{"compound": "VN(100) (Fm-3m)/ZrO2(110) (P21/c)", "method": "r²SCAN+rVV10", "remark": "this method failed a lab check: work of separation", "work of separation W_sep [J/m^2]": 1.56}